Q: What does PBE+U give for monoclinic NaCr2F7 [#15]?
A: The net magnetic moment is 0.00 μB/formula unit.

Q: What does r²SCAN+rVV10 give for tetragonal Rb2OsBr5Cl [#107]?
A: The total spin moment is 0.00 μB/formula unit.

Q: What does r²SCAN+U give for orthorhombic SrCoO2F [#44]?
A: The total spin moment is 0.00 μB/formula unit.

Task: estimate the r²SCAN+rVV10 result for Y2O2Se [I4/mmm].
Answer: total magnetic moment 0.00 μB/formula unit

Q: What does r²SCAN+rVV10 give for tetragonal NaInS2 [#122]?
A: The total spin moment is 0.00 μB per formula unit.

Q: What does r2SCAN meta-GGA give for ScAm2NbO7 [Imma]?
A: The magnetic moment per formula unit is 12.00 μB.

Task: estimate the r²SCAN+rVV10 result for tetragonal Ta3Ru8Al3Sn2 [#123].
Answer: net moment 0.00 μB per formula unit

Task: estimate the r2SCAN meta-GGA result for orthorhombic NaAuSn [#62].
Answer: total magnetic moment 0.00 μB per formula unit

Task: estimate the r2SCAN meta-GGA result for orthorhombic V2NiGa [#40].
Answer: net moment 0.00 μB/formula unit

Q: What does HSE06 hybrid DFT give for Cs3Mn3InAsF9 [C222]?
A: The magnetic moment per formula unit is 0.00 μB.

Task: estimate the r2SCAN meta-GGA result for tetragonal Sr15AcBiCr15O64 [#81].
Answer: magnetic moment 0.00 μB/formula unit

Q: What does r2SCAN meta-GGA give for cubic RbCo3Ru4O12 [#204]?
A: The total magnetic moment is 0.00 μB/formula unit.

Q: What does r2SCAN meta-GGA give for V7Si [I4/mmm]?
A: The net moment per formula unit is 0.00 μB.

Task: estimate the r²SCAN+rVV10 result for hexagonal Sc3Al3C2O5 [#194].
Answer: magnetic moment 0.00 μB per formula unit

Task: estimate the PBE+U result for LiNiTaO4 [C2] (remark: another spin order may be lower).
Answer: magnetic moment per formula unit 1.00 μB

Q: What does r2SCAN meta-GGA give for monoclinic Tm2(CN2)3 (remark: 4f moments left out)?
A: The magnetic moment is 0.00 μB per formula unit.

Task: estimate the HSE06 hybrid DFT result for triclinic Zr7O11N2 [#1].
Answer: magnetic moment per formula unit 0.00 μB

Task: estimate the r2SCAN meta-GGA result for tetragonal RhPt12Ga3 [#123].
Answer: total magnetic moment per formula unit 2.23 μB

Task: estimate the r2SCAN meta-GGA result for hexagonal UPd2Al3 [#191].
Answer: magnetic moment 0.00 μB per formula unit

Task: estimate the r2SCAN meta-GGA result for orthorhombic TlCuPuS3 [#63].
Answer: total spin moment 4.00 μB/formula unit

Q: What does r2SCAN meta-GGA give for orthorhombic CsSc2Se6 [#71]?
A: The total magnetic moment per formula unit is 0.00 μB.

Q: What does r²SCAN+rVV10 give for Cu2PtBr6 [P-31m]?
A: The total spin moment per formula unit is 0.00 μB.

Q: What does r²SCAN+U give for Cr8ZrTi7F48 [I4/mmm]?
A: The total spin moment is 0.00 μB/formula unit.

Task: estimate the r²SCAN+rVV10 result for orthorhombic Bi4TeS5 [#31].
Answer: magnetic moment 0.00 μB/formula unit